DFT results

[DFT (PBEsol)] HfCo4Zn (F-43m): ΔH_f = -0.25 eV/atom
[r2SCAN+U] Ag3NiBr2F6 (C2/m): ΔH_f = -1.22 eV/atom
[r2SCAN+D3(BJ)] TeAsF (P3m1): ΔH_f = -0.83 eV/atom
[r2SCAN meta-GGA] SrPb2 (P-3m1): ΔH_f = -0.53 eV/atom
[HSE06 hybrid DFT] CaFeOSe (P21): ΔH_f = -1.95 eV/atom
[r2SCAN meta-GGA] CaAgBiF6 (P4_2nm): ΔH_f = -2.75 eV/atom
[r2SCAN meta-GGA] CoIrGe (Pnma): ΔH_f = -0.10 eV/atom
[r2SCAN meta-GGA] LaPt2Au3 (P6/mmm): ΔH_f = -0.63 eV/atom
[r2SCAN meta-GGA] LaZnSi (P-6m2): ΔH_f = -0.72 eV/atom
[r2SCAN meta-GGA] YTiN2 (P1): ΔH_f = -1.88 eV/atom
[r2SCAN meta-GGA] LiBaCaCuO4 (Pmm2), 2 + 2 superlattice: ΔH_f = -2.11 eV/atom
[rVV10] CeOs4P12 (Im-3): ΔH_f = -0.57 eV/atom